monoclinic ZnSbO2Br (space group P2_1/m, monoclinic); r2SCAN+rVV10; Zn-site Vzz -3.27 ×10²¹ V/m²; EFG asymmetry parameter η at the Zn site 0.52; modulus of the zinc nuclear quadrupole coupling e²Qq/h 9.65 MHz; highest Zn NQR frequency 2.76 MHz; Sb-site Vzz -30.0 ×10²¹ V/m²; EFG asymmetry parameter η at the Sb site 0.32
orthorhombic Pt4Mg4Ca3 (space group Immm, orthorhombic); r²SCAN; real dielectric function ε1(633 nm) -8.2; imaginary part of the dielectric constant at a wavelength of 633 nm 15
Sr2CaMg (space group P4mm); r²SCAN; Ca-site Vzz 0.66 ×10²¹ V/m²; EFG asymmetry parameter η at the Ca site 0.00; modulus of the calcium nuclear quadrupole coupling e²Qq/h 0.655 MHz; highest Ca NQR frequency 0.140 MHz; Mg-site Vzz 0.13 ×10²¹ V/m²; EFG asymmetry parameter η at the Mg site 0.00
trigonal CoZnMgF6 (space group P-31c, trigonal); r2SCAN+U; net magnetic moment μ 0.33 μB/atom